Within DFT-r2SCAN, BaYMg6 in P-6m2 is found to have a plasma frequency ωp of 3.06 eV, a root-mean-square Fermi velocity of 3.60 ×10⁵ m/s, a ρ0λ product of 20.2 ×10⁻¹⁶ Ω m², a lowest free-carrier plasma energy of 2.91 eV, a largest principal plasma frequency of 3.13 eV and a ρλ along the most favorable axis of 19.3 ×10⁻¹⁶ Ω m².

LaNiGa in Pnma was studied in DFT-r2SCAN, where its plasma frequency ωp equals 2.72 eV, its root-mean-square Fermi velocity equals 3.04 ×10⁵ m/s, its ρ0λ product equals 21.7 ×10⁻¹⁶ Ω m², its lowest free-carrier plasma energy equals 2.39 eV, its largest principal plasma frequency equals 2.92 eV and its ρλ along the most favorable axis equals 19.3 ×10⁻¹⁶ Ω m².

Ca₂InSi in P2₁/m was studied in DFT-r2SCAN, where its plasma frequency ωp equals 2.45 eV, its root-mean-square Fermi velocity equals 4.09 ×10⁵ m/s, its ρ0λ product equals 36.0 ×10⁻¹⁶ Ω m², its lowest free-carrier plasma energy equals 1.45 eV, its largest principal plasma frequency equals 3.21 eV and its ρλ along the most favorable axis equals 23.3 ×10⁻¹⁶ Ω m².

Within DFT-r2SCAN, SrLa₂Mg in P4mm is found to have a plasma frequency ωp of 2.73 eV, a root-mean-square Fermi velocity of 3.24 ×10⁵ m/s, a ρ0λ product of 22.7 ×10⁻¹⁶ Ω m², a lowest free-carrier plasma energy of 2.71 eV, a largest principal plasma frequency of 2.74 eV and a ρλ along the most favorable axis of 22.4 ×10⁻¹⁶ Ω m².

Within DFT-r2SCAN, SrLaAg₁₀ in Pmmm is found to have a plasma frequency ωp of 4.56 eV, a root-mean-square Fermi velocity of 5.91 ×10⁵ m/s, a ρ0λ product of 15.9 ×10⁻¹⁶ Ω m², a lowest free-carrier plasma energy of 3.36 eV, a largest principal plasma frequency of 6.17 eV and a ρλ along the most favorable axis of 9.93 ×10⁻¹⁶ Ω m².

Within DFT-r2SCAN, CaCr₂As₂ in I4/mmm is found to have a plasma frequency ωp of 3.30 eV, a root-mean-square Fermi velocity of 4.06 ×10⁵ m/s, a ρ0λ product of 19.0 ×10⁻¹⁶ Ω m², a lowest free-carrier plasma energy of 2.37 eV, a largest principal plasma frequency of 3.68 eV and a ρλ along the most favorable axis of 15.0 ×10⁻¹⁶ Ω m².

Within DFT-r2SCAN, CaCuSn2 in Immm is found to have a plasma frequency ωp of 3.76 eV, a root-mean-square Fermi velocity of 6.70 ×10⁵ m/s, a ρ0λ product of 24.5 ×10⁻¹⁶ Ω m², a lowest free-carrier plasma energy of 3.01 eV, a largest principal plasma frequency of 4.28 eV and a ρλ along the most favorable axis of 18.4 ×10⁻¹⁶ Ω m².

Within DFT-r2SCAN, BaY4Al5 in P4/mmm is found to have a plasma frequency ωp of 3.30 eV, a root-mean-square Fermi velocity of 4.88 ×10⁵ m/s, a ρ0λ product of 24.2 ×10⁻¹⁶ Ω m², a lowest free-carrier plasma energy of 1.94 eV, a largest principal plasma frequency of 3.80 eV and a ρλ along the most favorable axis of 17.8 ×10⁻¹⁶ Ω m².

Mg₃ZrCo₈ in P3m1 was studied in DFT-r2SCAN, where its plasma frequency ωp equals 3.80 eV, its root-mean-square Fermi velocity equals 3.10 ×10⁵ m/s, its ρ0λ product equals 12.8 ×10⁻¹⁶ Ω m², its lowest free-carrier plasma energy equals 3.62 eV, its largest principal plasma frequency equals 3.89 eV and its ρλ along the most favorable axis equals 11.8 ×10⁻¹⁶ Ω m².

Within DFT-r2SCAN, YRu₂P₂ in I4/mmm is found to have a plasma frequency ωp of 4.31 eV, a root-mean-square Fermi velocity of 5.35 ×10⁵ m/s, a ρ0λ product of 15.9 ×10⁻¹⁶ Ω m², a lowest free-carrier plasma energy of 3.69 eV, a largest principal plasma frequency of 5.34 eV and a ρλ along the most favorable axis of 11.2 ×10⁻¹⁶ Ω m².

Within DFT-r2SCAN, Fe₂Pt in Immm is found to have a plasma frequency ωp of 6.28 eV, a root-mean-square Fermi velocity of 5.99 ×10⁵ m/s, a ρ0λ product of 9.51 ×10⁻¹⁶ Ω m², a lowest free-carrier plasma energy of 6.20 eV, a largest principal plasma frequency of 6.38 eV and a ρλ along the most favorable axis of 8.23 ×10⁻¹⁶ Ω m².

Within DFT-r2SCAN, Sr2Ag4InGe3 in P-4m2 is found to have a plasma frequency ωp of 4.82 eV, a root-mean-square Fermi velocity of 7.05 ×10⁵ m/s, a ρ0λ product of 15.3 ×10⁻¹⁶ Ω m², a lowest free-carrier plasma energy of 3.96 eV, a largest principal plasma frequency of 5.20 eV and a ρλ along the most favorable axis of 13.1 ×10⁻¹⁶ Ω m².

MgFe₆Ga₆ in Immm was studied in DFT-r2SCAN, where its plasma frequency ωp equals 2.80 eV, its root-mean-square Fermi velocity equals 3.32 ×10⁵ m/s, its ρ0λ product equals 22.3 ×10⁻¹⁶ Ω m², its lowest free-carrier plasma energy equals 2.31 eV, its largest principal plasma frequency equals 3.49 eV and its ρλ along the most favorable axis equals 16.4 ×10⁻¹⁶ Ω m².

Zr₆NiGa₂ in P6̄2m was studied in DFT-r2SCAN, where its plasma frequency ωp equals 3.86 eV, its root-mean-square Fermi velocity equals 3.23 ×10⁵ m/s, its ρ0λ product equals 11.9 ×10⁻¹⁶ Ω m², its lowest free-carrier plasma energy equals 2.32 eV, its largest principal plasma frequency equals 5.82 eV and its ρλ along the most favorable axis equals 5.87 ×10⁻¹⁶ Ω m².

YRuGa in Pnma was studied in DFT-r2SCAN, where its plasma frequency ωp equals 3.16 eV, its root-mean-square Fermi velocity equals 3.17 ×10⁵ m/s, its ρ0λ product equals 16.7 ×10⁻¹⁶ Ω m², its lowest free-carrier plasma energy equals 2.57 eV, its largest principal plasma frequency equals 3.57 eV and its ρλ along the most favorable axis equals 12.9 ×10⁻¹⁶ Ω m².

Ag5Au12Al2 in Immm was studied in DFT-r2SCAN, where its plasma frequency ωp equals 6.29 eV, its root-mean-square Fermi velocity equals 9.81 ×10⁵ m/s, its ρ0λ product equals 12.8 ×10⁻¹⁶ Ω m², its lowest free-carrier plasma energy equals 5.81 eV, its largest principal plasma frequency equals 6.70 eV and its ρλ along the most favorable axis equals 11.4 ×10⁻¹⁶ Ω m².

Within DFT-r2SCAN, Hf6Zr3N in Cmc21 is found to have a plasma frequency ωp of 2.64 eV, a root-mean-square Fermi velocity of 3.00 ×10⁵ m/s, a ρ0λ product of 22.3 ×10⁻¹⁶ Ω m², a lowest free-carrier plasma energy of 2.25 eV, a largest principal plasma frequency of 3.19 eV and a ρλ along the most favorable axis of 15.5 ×10⁻¹⁶ Ω m².

TiTaRhAu in P4mm was studied in DFT-r2SCAN, where its plasma frequency ωp equals 3.49 eV, its root-mean-square Fermi velocity equals 3.96 ×10⁵ m/s, its ρ0λ product equals 16.8 ×10⁻¹⁶ Ω m², its lowest free-carrier plasma energy equals 2.21 eV, its largest principal plasma frequency equals 3.98 eV and its ρλ along the most favorable axis equals 12.9 ×10⁻¹⁶ Ω m².

ZrCuInGa in Pmmm was studied in DFT-r2SCAN, where its plasma frequency ωp equals 4.79 eV, its root-mean-square Fermi velocity equals 7.13 ×10⁵ m/s, its ρ0λ product equals 16.3 ×10⁻¹⁶ Ω m², its lowest free-carrier plasma energy equals 3.95 eV, its largest principal plasma frequency equals 5.23 eV and its ρλ along the most favorable axis equals 14.0 ×10⁻¹⁶ Ω m².

MgInGa₄ in Immm was studied in DFT-r2SCAN, where its plasma frequency ωp equals 7.15 eV, its root-mean-square Fermi velocity equals 10.8 ×10⁵ m/s, its ρ0λ product equals 10.9 ×10⁻¹⁶ Ω m², its lowest free-carrier plasma energy equals 5.72 eV, its largest principal plasma frequency equals 8.82 eV and its ρλ along the most favorable axis equals 7.99 ×10⁻¹⁶ Ω m².

La₆Bi₂SbSe₃ in C2/m was studied in r²SCAN+rVV10, where its plasma frequency ωp equals 3.26 eV, its root-mean-square Fermi velocity equals 5.30 ×10⁵ m/s, its ρ0λ product equals 25.5 ×10⁻¹⁶ Ω m², its lowest free-carrier plasma energy equals 3.12 eV, its largest principal plasma frequency equals 3.51 eV and its ρλ along the most favorable axis equals 22.1 ×10⁻¹⁶ Ω m².

Within DFT-r2SCAN, TiCoPd in C2/m is found to have a plasma frequency ωp of 2.31 eV, a root-mean-square Fermi velocity of 2.04 ×10⁵ m/s, a ρ0λ product of 21.2 ×10⁻¹⁶ Ω m², a lowest free-carrier plasma energy of 2.06 eV, a largest principal plasma frequency of 2.52 eV and a ρλ along the most favorable axis of 18.1 ×10⁻¹⁶ Ω m².

SrNi₄In₆ in I4̄2m was studied in DFT-r2SCAN, where its plasma frequency ωp equals 1.87 eV, its root-mean-square Fermi velocity equals 2.31 ×10⁵ m/s, its ρ0λ product equals 34.7 ×10⁻¹⁶ Ω m², its lowest free-carrier plasma energy equals 1.78 eV, its largest principal plasma frequency equals 1.92 eV and its ρλ along the most favorable axis equals 33.6 ×10⁻¹⁶ Ω m².

Within DFT-r2SCAN, Mg₉In₄ in I4/m is found to have a plasma frequency ωp of 6.55 eV, a root-mean-square Fermi velocity of 10.1 ×10⁵ m/s, a ρ0λ product of 12.1 ×10⁻¹⁶ Ω m², a lowest free-carrier plasma energy of 6.35 eV, a largest principal plasma frequency of 6.91 eV and a ρλ along the most favorable axis of 10.9 ×10⁻¹⁶ Ω m².